At the r2SCAN+rVV10 level, MgGeF6·6H2O [P21/c, monoclinic] shows a field gradient Vzz (Mg) of 0.141 ×10²¹ V/m², a field gradient's asymmetry (Mg) of 0.46, a quadrupole coupling size (Mg) of 0.680 MHz, a highest NQR line (Mg) of 0.196 MHz, a field gradient Vzz (Ge) of -0.32 ×10²¹ V/m² and a field gradient's asymmetry (Ge) of 0.97.

At the r2SCAN+rVV10 level, MnC12N4H8Se2Cl2 [P-1] shows a field gradient Vzz (Mn) of -1.95 ×10²¹ V/m², a field gradient's asymmetry (Mn) of 0.81, a quadrupole coupling size (Mn) of 15.5 MHz, a highest NQR line (Mn) of 4.24 MHz, a field gradient Vzz (Se) of 45.3 ×10²¹ V/m² and a field gradient's asymmetry (Se) of 0.59.

According to DFT (r2SCAN), NbRhZn [P63/mmc, hexagonal] has a field gradient Vzz (Nb) of 4.10 ×10²¹ V/m², a field gradient's asymmetry (Nb) of 0.00, a quadrupole coupling size (Nb) of 31.7 MHz, a highest NQR line (Nb) of 5.29 MHz, a field gradient Vzz (Rh) of 2.41 ×10²¹ V/m² and a field gradient's asymmetry (Rh) of 0.00.

At the DFT (r2SCAN) level, BaSr4Cu2N4 [P4/ncc, tetragonal] shows a field gradient Vzz (N) of -1.94 ×10²¹ V/m², a field gradient's asymmetry (N) of 0.53, a quadrupole coupling size (N) of 0.958 MHz and a highest NQR line (N) of 0.847 MHz.

At the DFT (r2SCAN) level, SmCdB5O10 [P21/c, monoclinic] shows a field gradient Vzz (Cd) of 6.75 ×10²¹ V/m² and a field gradient's asymmetry (Cd) of 0.71.

According to DFT (r2SCAN), Y3PdSi3 [Imm2, orthorhombic] has a field gradient Vzz (Pd) of 11.1 ×10²¹ V/m², a field gradient's asymmetry (Pd) of 0.47, a quadrupole coupling size (Pd) of 177 MHz and a highest NQR line (Pd) of 51.0 MHz.

At the r2SCAN+rVV10 level, Tl2ZrI4Br2 [C2/m, monoclinic] shows a field gradient Vzz (I) of 13.7 ×10²¹ V/m², a field gradient's asymmetry (I) of 0.81, a quadrupole coupling size (I) of 228 MHz, a highest NQR line (I) of 62.3 MHz, a field gradient Vzz (Br) of 8.73 ×10²¹ V/m² and a field gradient's asymmetry (Br) of 0.12.

At the r2SCAN+U+rVV10 level, TlVF2 [R-3m, rhombohedral] shows a field gradient Vzz (Tl) of 37.3 ×10²¹ V/m², a field gradient's asymmetry (Tl) of 0.09, a field gradient Vzz (V) of 1.45 ×10²¹ V/m², a field gradient's asymmetry (V) of 0.07, a quadrupole coupling size (V) of 1.82 MHz and a highest NQR line (V) of 0.391 MHz.